Computed values

Formula; Space group; Case; Method; Remark; Result
monoclinic YCe2Rb3Se6; No. 12; -; r²SCAN+rVV10; -; "electrons per atom (filled shells, Se 4p) 4.9; band centre from the valence band top (filled shells, Se 4p) -2.67 eV"
monoclinic BiTe2; No. 12; (201) surface plane, Te-terminated, with Te and 2 Te beneath; r²SCAN+rVV10; -; tensile surface stress averaged over directions 0.9 N/m
Ba3SbBO3; P63/mmc; -; r²SCAN+rVV10; without LO-TO splitting; top optical phonon 1190 cm-1
cubic AuPdZr2; No. 225; -; HSE12s; -; computed band gap 0.00 eV
tetragonal AlNbTi2; No. 139; -; DFT-r2SCAN; -; volume 16.9 Å³/atom
monoclinic LaCN2Cl; No. 11; N-site Si (Si_N), Wyckoff 2e, x = 0.57, y = 0.25, z = 0.84; r²SCAN with HSE06 band edges; -; "transition level above valence band (0/-1) 2.59 eV; transition level below conduction band (0/-1) 2.07 eV"
triclinic MoMgAc2O6; No. 2; -; r²SCAN+U; -; "hole mass (at 9° from [1−10]) 7.3 m_e; hole mass (at 13° from [111]) 8.2 m_e; hole mass (at 11° from the normal to the ab plane) 14 m_e"
tetragonal Ag2AuSc; No. 139; -; PET-OMat-S (machine-learned potential); -; "elastic constant C44 51.76 GPa; Poisson's ratio (Hill average) 0.342; longitudinal speed of sound in a polycrystal 3.629 km/s; transverse speed of sound in a polycrystal 1.777 km/s; elastic Debye temperature 225.3 K"